Simulation summary

* BiSbAs2 (R3m, no. 160): LDA unit cell volume (hexagonal axes) 320.2 Å³, number of formula units Z 3, volume per atom 26.68 Å³
* MgZrHg (P4/nmm, no. 129): r²SCAN unit cell volume (6 atoms) 129.2 Å³, volume per atom 21.53 Å³
* C14H8Mn2MoN12 (P-1, no. 2): r2SCAN+rVV10 unit cell volume 956.1 Å³, number of atoms in the cell 74
* V3O6(AsO4) (P-4m2): r2SCAN+rVV10 unit cell volume (14 atoms) 172.3 Å³